At the DFT-r2SCAN level, rhombohedral HfHgS2 (R-3m) shows a cell volume V (hexagonal axes) of 308.3 Å³ and a number of formula units Z of 3.
According to DFT-r2SCAN, monoclinic Cs3PSe2S (Cm) has a unit cell volume of 518.6 Å³, a number of atoms in the cell of 14 and a volume per atom of 37.04 Å³.
According to DFT-PBEsol, monoclinic Sr2Cd2As3 (C2/m) has a unit cell volume (Z = 4) of 718.1 Å³.
At the SevenNet-0 (machine-learned potential) level, rhombohedral sodium acid fluoride (NaHF2) (R-3m) shows a volume of the conventional unit cell (hexagonal axes) of 147.9 Å³, a number of atoms in the cell of 12 and a volume per atom of 12.32 Å³.
According to r2SCAN+U, rhombohedral La2ZnCoO6 (R-3) has a cell volume V (hexagonal axes, Z = 3) of 348.0 Å³.
According to MACE-MPA-0 (machine-learned potential), monoclinic Ge2SiN4 (P2_1/m) has a volume of the conventional unit cell (Z = 2) of 167.0 Å³.
According to DFT-r2SCAN, Sr8Bi11TaO38 (P2) has a volume of the unit cell (58 atoms) of 913.5 Å³ and a volume per atom of 15.75 Å³.
At the DFT-HSE06 level, CuAsSe (P-3m1) shows a cell volume of 130.4 Å³, a number of atoms in the cell of 6 and a volume per atom of 21.73 Å³.
According to SevenNet-0 (machine-learned potential), rhombohedral platinous sulfide (PtS) (R3m) has a volume of the conventional unit cell (hexagonal axes) of 328.2 Å³ and a number of atoms in the cell of 18.
At the DFT-PBE level, hexagonal KNi2Hg9 (P6/mmm) shows a volume of the conventional unit cell of 300.4 Å³, a number of atoms in the cell of 12 and a volume per atom of 25.03 Å³.
According to DFT-r2SCAN, Cu3GeO5 (Pmma) has a unit cell volume of 225.0 Å³, a number of formula units Z of 2 and a volume per atom of 12.50 Å³.
According to SOGGA11, rhombohedral MgLa2CoO6 (R-3) has a unit cell volume (hexagonal axes) of 343.2 Å³ and a number of formula units Z of 3.